| formula | symmetry | theory | remark | result |
|---|---|---|---|---|
| ZrTiMoN3 | No. 6 | r2SCAN | - | cell volume V 127.8 Å³; number of formula units Z 2; volume per atom 10.65 Å³ |
| Ge2Sb2Te5 | No. 8 | PBE | - | unit cell volume 579.1 Å³; number of formula units Z 2 |
| FeCoNi2Si8 | No. 8 | PBE | - | volume of the unit cell 312.5 Å³; number of atoms in the cell 24 |
| In3GaSb2P2 | No. 38 | MACE-MPA-0 (machine-learned potential) | - | cell volume V (16 atoms) 475.1 Å³ |
| MnFeNi2 | No. 47 | MEAM (force field) | - | unit cell volume (Z = 1) 46.40 Å³ |
| YScO3 | No. 167 | PBEsol | - | volume of the unit cell (hexagonal axes, Z = 6) 367.6 Å³ |
| ZrTe2 | No. 164 | LDA | - | unit cell volume (3 atoms) 83.07 Å³ |
| Nb2PtAl3 | No. 194 | SevenNet-l3i5 (machine-learned potential) | - | cell volume 190.1 Å³; number of formula units Z 2; volume per atom 15.84 Å³ |
| MgZrIrCo | No. 216 | PBEsol | - | cell volume V 243.4 Å³; number of atoms in the cell 16; volume per atom 15.21 Å³ |
| LaZrTaO6 | P42nm | r2SCAN+rVV10 | - | unit-cell volume 249.1 Å³; number of atoms in the cell 18 |
| MoNi3 | No. 194 | rSCAN | - | volume of the unit cell 92.47 Å³; number of formula units Z 2; volume per atom 11.56 Å³ |
| Ni2CuAl | I-4m2 | r2SCAN+rVV10 | - | volume of the unit cell (Z = 2) 89.63 Å³; volume per atom 11.20 Å³ |
| α-NiS | No. 194 | r2SCAN | - | unit cell volume 52.60 Å³; number of atoms in the cell 4 |
| Mo2IrCu | No. 25 | r2SCAN+D3(BJ)-ATM | - | unit cell volume (4 atoms) 56.51 Å³ |
| Mo3Pt | Pm-3m | PBEsol | - | volume of the conventional unit cell 60.47 Å³; number of formula units Z 1 |
| CuTiS2 | No. 164 | PET-OMat-S (machine-learned potential) | - | unit-cell volume (Z = 1) 61.50 Å³ |
| As2SSe2 | R-3m | LDA | - | volume of the conventional unit cell (hexagonal axes) 321.3 Å³; number of formula units Z 3; volume per atom 21.42 Å³ |
| YbLa2O4I | P4/mmm | r2SCAN | - | cell volume V (8 atoms) 155.4 Å³; volume per atom 19.43 Å³ |
| LiHNb2O6 | No. 146 | WC | - | volume of the conventional unit cell (hexagonal axes) 290.0 Å³; number of formula units Z 3 |
| TiAgCu2 | No. 25 | SevenNet-0 (machine-learned potential) | - | cell volume V 118.2 Å³; number of atoms in the cell 8 |
| BeAg2SnTe4 | No. 40 | r2SCAN | - | volume of the conventional unit cell 980.5 Å³; number of atoms in the cell 32 |
| Ba2Cr3As2O2 | No. 139 | r2SCAN+rVV10 | - | conventional cell volume 339.3 Å³; number of atoms in the cell 18 |
| Hf2Ge2SbTe | No. 129 | r2SCAN+rVV10 | - | conventional cell volume (Z = 2) 250.1 Å³ |
| InAl2Ga2Sb3As2 | No. 8 | r2SCAN | - | unit cell volume 550.4 Å³; number of atoms in the cell 20 |
| CaCr2CGe | No. 63 | PBE | - | unit cell volume 296.4 Å³; number of formula units Z 4; volume per atom 14.82 Å³ |
| Co2Pd2Cu3 | No. 44 | PBEsol | - | cell volume V 170.0 Å³; number of atoms in the cell 14; volume per atom 12.14 Å³ |
| zinc-blende ZnSe | - | MACE-MPA-0 (machine-learned potential) | - | unit-cell volume 189.9 Å³; number of atoms in the cell 8 |
| CuAlGe | No. 216 | r2SCAN | - | unit cell volume 199.4 Å³; number of formula units Z 4 |
| K2PtCl6-type Rb2ZrCl6 | - | r2SCAN | - | cell volume 1059 Å³; number of formula units Z 4; volume per atom 29.41 Å³ |
| CoFe | No. 164 | PBEsol | not the ground state | unit cell volume 39.91 Å³; number of formula units Z 2 |
| In5Al3Te8 | No. 5 | PET-OMat-S (machine-learned potential) | - | unit-cell volume 1035 Å³; number of formula units Z 2; volume per atom 32.34 Å³ |
| TaAg6Pt2 | Immm | PET-OMAD-S (machine-learned potential) | - | unit cell volume (Z = 2) 293.7 Å³ |